DFT results

Within r²SCAN+SOC, Ru₂MnSn in Fm3̄m is found to have a magnetocrystalline anisotropy energy per unit volume of 3.38 MJ/m³ and a magnetocrystalline energy of 1.3 meV per magnetic atom.

Mn2GaC MAX phase in P63/mmc was studied in r²SCAN+SOC, where its magnetocrystalline anisotropy energy per unit volume equals -0.45 MJ/m³ and its magnetocrystalline energy equals -0.064 meV per magnetic atom.